Simulation summary

1. Pb4 Se5 Te1 Zn2 in P-3m1: DFT-PBEsol conventional cell volume 306.4 Å³, number of formula units Z 1, volume per atom 25.54 Å³
2. Fr1 Ga1 H1 O10 P3 in C2: DFT-r2SCAN volume of the conventional unit cell 463.7 Å³, number of formula units Z 2
3. intermetallic Mo$_2$Co$_2$Al in Immm: EAM (force field) volume of the conventional unit cell (10 atoms) 144.2 Å³
4. TaSe4 in P4/mcc: vdW-DF-C09 cell volume V (Z = 2) 222.8 Å³, volume per atom 22.28 Å³